r2SCAN with HSE06 band edges predicts that antisite Bi on the Ge sublattice in Bi2GeO5 (Cmc21, orthorhombic) has a unpaired electrons (charge +1) of 0.00, a unpaired electrons (charge 0) of 1 and a unpaired electrons (charge -1) of 0.00. r2SCAN+rVV10 with HSE06 band edges gives a Mn-on-In substitution in Bi3InSe8Sn2 (C2/m, monoclinic) (remark: further charges may be stable) a unpaired electrons (charge 0) of 4 and a unpaired electrons (charge -1) of 5.